Task: estimate the r²SCAN result for the (110) surface of Y3VO7 in C2221 (ending in O over 2 O and, on the other side, ending in O over O and O).
Answer: mean surface energy γ 0.93 J m⁻², ESS − EV (filled surface states) 0.42 eV and half the trace of the mean surface stress tensor (tensile positive) 1.4 N/m

Q: What does r²SCAN give for a (10-11)-oriented surface of C14 Laves phase TiFe2 (top layer Ti, then 2 Fe and, on the other side, top layer TiFe, then Fe)?
A: The mean surface energy γ is 2.66 J m⁻² and the half the trace of the mean surface stress tensor (tensile positive) is 1.3 N/m.

Q: What does r²SCAN give for a (011)-oriented surface of Cu2GeSeS2 in Imm2, no. 44 (top layer half a plane of Cu, then Se and, on the other side, top layer half a plane of Cu, then S)?
A: The mean surface energy γ is 0.41 J m⁻² and the half the trace of the mean surface stress tensor (tensile positive) is -0.2 N/m.

Q: What does r²SCAN give for a (111)-oriented surface of full-Heusler Co2TiGa (top layer half a plane of Co, then Ga and, on the other side, top layer half a plane of Co, then Ti)?
A: The mean surface energy γ is 2.70 J m⁻² and the half the trace of the mean surface stress tensor (tensile positive) is 2.1 N/m.

Q: What does r²SCAN give for a (110)-oriented surface of BeZnSi2As4 in I-4, no. 82 (top layer BeSiAs2, then ZnSiAs2 and, on the other side, top layer ZnSiAs2, then BeSiAs2)?
A: The mean surface energy γ is 0.87 J m⁻², the energy of the lowest unoccupied surface state below the CBM is 0.82 eV and the half the trace of the mean surface stress tensor (tensile positive) is 0.8 N/m.

Q: What does r²SCAN+rVV10 give for a (110)-oriented surface of Ag2GaAlSe4 in I-4, no. 82 (top layer Se, then AgAl and, on the other side, top layer Se, then AgGa)?
A: The mean surface energy γ is 0.51 J m⁻² and the half the trace of the mean surface stress tensor (tensile positive) is 0.8 N/m.

Task: estimate the r²SCAN result for a (10-10)-oriented surface of YMgAg in P-62m, no. 189 (top layer Ag, then Y and, on the other side, top layer Mg, then YMgAg).
Answer: mean surface energy γ 1.12 J m⁻² and half the trace of the mean surface stress tensor (tensile positive) 0.5 N/m

Task: estimate the r²SCAN result for a (001)-oriented surface of orthorhombic barium metaniobate in C222_1, no. 20 (top layer Ba2O2, then 3 O and, on the other side, top layer 3 O, then 2 Nb).
Answer: mean surface energy γ 0.94 J m⁻², ESS − EV (filled surface states) 0.19 eV and half the trace of the mean surface stress tensor (tensile positive) 0.2 N/m

Task: estimate the r²SCAN result for a (111)-oriented surface of Y3GaN in Pm-3m, no. 221 (top layer N, then Y3Ga and, on the other side, top layer Y3Ga, then N).
Answer: mean surface energy γ 1.55 J m⁻² and half the trace of the mean surface stress tensor (tensile positive) 0.5 N/m

Task: estimate the r²SCAN+U result for a (101)-oriented surface of LiCaUF8 in I-4, no. 82 (top layer F, then F and CaF and, on the other side, top layer Li, then F).
Answer: mean surface energy γ 0.35 J m⁻² and half the trace of the mean surface stress tensor (tensile positive) -0.4 N/m

Q: What does r²SCAN give for the (10-11) surface of Zr5Al3C in P63/mcm (ending in ZrAl over ZrAl and ZrAl and, on the other side, ending in Zr over C)?
A: The mean surface energy γ is 1.96 J m⁻² and the half the trace of the mean surface stress tensor (tensile positive) is 1.0 N/m.

Q: What does r²SCAN+rVV10 give for a (001)-oriented surface of Cu2InGaTe4 in I-4, no. 82 (top layer half a plane of CuIn, then 2 Te)?
A: The mean surface energy γ is 0.67 J m⁻², the energy of the lowest unoccupied surface state below the CBM is 0.36 eV and the half the trace of the mean surface stress tensor (tensile positive) is 1.1 N/m.

Task: estimate the r²SCAN result for a (10-10)-oriented surface of ErPdSn in P-62m, no. 189 (top layer Sn, then Pd and, on the other side, top layer ErPdSn, then Sn).
Answer: mean surface energy γ 1.28 J m⁻² and half the trace of the mean surface stress tensor (tensile positive) 1.4 N/m

Q: What does r²SCAN give for the (001) surface of Sc5MgCo4 in P4/mmm (ending in Sc over Co and, on the other side, ending in Mg over Sc)?
A: The mean surface energy γ is 0.95 J m⁻² and the half the trace of the mean surface stress tensor (tensile positive) is 0.5 N/m.

Task: estimate the r²SCAN result for a (010)-oriented surface of orthorhombic La-123 (top layer Ba2LaO3, then Cu3O4 and, on the other side, top layer Cu3O4, then Ba2LaO3).
Answer: mean surface energy γ 1.03 J m⁻² and half the trace of the mean surface stress tensor (tensile positive) 2.0 N/m

Task: estimate the r²SCAN+rVV10 result for a (20-1)-oriented surface of Sn4Se3S2 in C2/m, no. 12 (top layer S, then Sn and, on the other side, top layer Sn, then Se).
Answer: mean surface energy γ 0.27 J m⁻² and half the trace of the mean surface stress tensor (tensile positive) 0.5 N/m

Q: What does r²SCAN give for a (001)-oriented surface of Ta4W3Fe in Pmmm, no. 47 (top layer TaFe, then TaW and, on the other side, top layer TaW, then TaW and TaW)?
A: The mean surface energy γ is 2.81 J m⁻² and the half the trace of the mean surface stress tensor (tensile positive) is 3.4 N/m.

Task: estimate the r²SCAN result for a (110)-oriented surface of YNi4As2 in P4_2/mnm, no. 136 (top layer 2 Ni, then Ni2As and, on the other side, top layer Y2As2, then 2 Ni).
Answer: mean surface energy γ 1.52 J m⁻² and half the trace of the mean surface stress tensor (tensile positive) 2.0 N/m

Task: estimate the r²SCAN result for a (111)-oriented surface of cubic Laves phase LuFe2 (top layer Fe, then Lu and, on the other side, top layer Lu, then 3 Fe).
Answer: mean surface energy γ 1.81 J m⁻² and half the trace of the mean surface stress tensor (tensile positive) 2.0 N/m

Task: estimate the r²SCAN result for a (001)-oriented surface of LaFe2AsN in Cmcm, no. 63 (top layer Fe, then N and, on the other side, top layer LaAs, then Fe).
Answer: mean surface energy γ 1.47 J m⁻² and half the trace of the mean surface stress tensor (tensile positive) 1.2 N/m

Task: estimate the r²SCAN result for a (011)-oriented surface of Y4Ni3Cu in Pmm2, no. 25 (top layer Y, then Cu and, on the other side, top layer Y, then Ni, Ni, Y and Y).
Answer: mean surface energy γ 1.49 J m⁻² and half the trace of the mean surface stress tensor (tensile positive) 0.3 N/m

Q: What does r²SCAN give for a (101)-oriented surface of Hf3TiSb2 in Immm, no. 71 (top layer Hf, then Ti and, on the other side, top layer Sb, then Hf)?
A: The mean surface energy γ is 1.67 J m⁻² and the half the trace of the mean surface stress tensor (tensile positive) is 1.4 N/m.

Q: What does r²SCAN give for a (130)-oriented surface of Cu3Sn in Cmcm, no. 63 (top layer half a plane of Sn, then Cu and, on the other side, top layer Cu, then half a plane of Sn and 2 Cu)?
A: The mean surface energy γ is 1.02 J m⁻² and the half the trace of the mean surface stress tensor (tensile positive) is 1.7 N/m.

Q: What does r²SCAN give for a (001)-oriented surface of brezinaite (Cr3S4) in C2/m, no. 12 (top layer S, then Cr and, on the other side, top layer Cr, then S)?
A: The mean surface energy γ is 1.05 J m⁻² and the half the trace of the mean surface stress tensor (tensile positive) is 0.8 N/m.